crystal & space group & system & functional & remark & result \\
\hline
HP-Bi2O3 & - & hole-type charge carriers & r2SCAN with spin–orbit coupling & - & maximum PF/τ at 300 K 10 ×10¹⁰ W/(m K² s); maximum PF/τ at 600 K 20 ×10¹⁰ W/(m K² s); maximum PF/τ at 900 K 24 ×10¹⁰ W/(m K² s) \\
Mg3Ni2Pd & P4/mmm, No. 123 & - & r²SCAN & - & Ni 3d PDOS at EF (states/eV/Ni atom) 0.30; Pd 4d PDOS at EF (states/eV/Pd atom) 0.15 \\
Ca2AlTiO5 & Cc, No. 9 & - & r2SCAN+U & - & Curie transition temperature 27 K; magnetic ordering temperature in the mean-field approximation 55 K; Curie–Weiss temperature 55 K; magnon energy bandwidth 54 meV; spin-wave stiffness coefficient 26 meV Å²; exchange stiffness constant Aex 0.09 pJ/m \\
TaVP & Pnma, No. 62 & - & r²SCAN & - & Ta 5d PDOS at EF (states/eV/Ta atom) 0.56; V 3d PDOS at EF (states/eV/V atom) 0.97; P 3p PDOS at EF (states/eV/P atom) 0.072 \\
BaMnGe2Cl8 & P-1, No. 2 & - & r2SCAN+U+rVV10 shifted to the HSE06 gap & - & direct absorption edge (α = 1 μm⁻¹) 4.10 eV; theoretical absorption onset energy minus bandgap 0.26 eV; direct absorption edge (α = 10 μm⁻¹) 4.43 eV; direct contribution to the absorption coefficient at 589 nm 0.00 per μm; maximum theoretical PV efficiency for a 0.5-micrometer-thick absorber (direct absorption only) 0.0 % \\
Ca3Ce2HfN6 & C2/m & - & r²SCAN & - & Vzz(Ce) 16.3 ×10²¹ V/m²; Ce quadrupolar asymmetry parameter ηQ 0.05; Vzz(Hf) 5.33 ×10²¹ V/m²; Hf quadrupolar asymmetry parameter ηQ 0.19; modulus of the hafnium nuclear quadrupole coupling e²Qq/h 434 MHz; frequency of the uppermost Hf NQR line 92.7 MHz \\
Fe(110) on a Ta2O5(110) substrate & - & - & r2SCAN+rVV10 & - & interlayer distance at the interface 1.76 Å \\
CaCuGaAl2 & I4mm, No. 107 & - & HSE06 & - & lowest optical phonon frequency at Γ (imaginary shown as negative) 131.4 1/cm \\
DyCuPb & P63mc, No. 186 & - & r²SCAN & - & Pb 6p orbital occupancy per atom 3.2; centroid of the occupied Pb 6p PDOS (EF = 0) -2.74 eV \\
InGa7O12 & P-1, No. 2 & gallium self-interstitial (Ga_i) & r2SCAN with HSE06 band edges & further charges may be stable & (+3/+1) charge transition level above the VBM 3.54 eV \\
Ca2RuZn2 & Immm, No. 71 & - & r²SCAN & - & real part of the dielectric function at 633 nm -1.5; ε2 at 633 nm 16 \\
In2O3 & Pbca, No. 61 & neutral indium monovacancy (VIn), In-rich chemical potential, lattice site 8c, frac. coords. [0.0, 0.24, 0.82] & r²SCAN & - & formation energy without structural relaxation 10.40 eV; variation of the total magnetic moment 1 μB \\
Rb2Ag2SeTe & P-6m2, No. 187 & - & vdW-DF3-opt2 & without LO-TO splitting & highest-frequency Γ mode without LO–TO splitting 160 1/cm \\
Ba3Al on an Al2O3 substrate & - & - & r²SCAN & a learned potential made the glass; this method failed a lab check: effective work function on HfO₂ & gate electrode EWF 3.258 eV \\
ZnO & - & cerium replacing zinc (CeZn), Δμ at the growth limit of lowest defect ΔHf & r2SCAN with HSE06 band edges & further charges may be stable & energy of formation for net charge +2 with the electron chemical potential at the VBM -2.62 eV; energy of formation for net charge +1 with the electron chemical potential at the VBM -0.97 eV \\
Ba(O2)F & Cm, No. 8 & - & r²SCAN & - & depth of the opposite-spin VBM below the overall VBM 0.53 eV; absolute difference between majority- and minority-spin CBM energies 4.32 eV \\
HfMnCo2 & P4/mmm, No. 123 & - & r²SCAN & - & shear modulus μ 98.2 GPa; Young's modulus 246 GPa; Poisson coefficient 0.25; ρ_calc 10.6 g/cc; bulk modulus B 165 GPa; universal anisotropy index (5G_V/GR + KV/KR − 6) 0.14 \\
Mg4Pt3Au & R-3m, No. 166 & - & r²SCAN & - & wavelength of the dip in reflectivity 650 nm; reflectance at the dip 70 % \\
W5Ge3 & I4/mcm, No. 140 & - & r²SCAN & - & mean formation energy of a set of vacancies -0.11 eV \\
Co3CuIn2 & P3m1 & at 4.5 GPa & GAM & - & net magnetization 0.9 μB/atom \\
Cu2SiO4 & P42/nnm, No. 134 & - & r2SCAN+U+rVV10 & - & theoretical minimum direct band gap 2.11 eV \\
cubic BaCl2(110) surface & - & top layer BaCl2, then BaCl2 & r2SCAN+rVV10 & - & E_surf 0.4 J/m2 \\
CaZnFe(AsO4)2(O2) & P-1 & - & r2SCAN+U & - & bulk modulus K 69 GPa \\
GaTe & R-3m & electrons & r2SCAN with spin–orbit coupling & The undoped crystal's own electrons and holes change the coefficient by 10 μV/K or more up to 10¹⁸ per cm³ at 600 K and up to 10¹⁹ at 900 K, and the second set's often at heavier doping and lower temperature too. Those values hang on the gap, and on giving electrons and holes the same relaxation time. r2SCAN usually makes a gap too narrow. HSE06 gives these bands a gap of 0.69 eV & Seebeck coefficient S at T = 300 K and doping concentration 1e+18 cm⁻³ -421 uV/K; Seebeck coefficient S at T = 300 K and doping concentration 1e+19 cm⁻³ -229 uV/K; Seebeck coefficient S at T = 300 K and doping concentration 1e+20 cm⁻³ -78 uV/K \\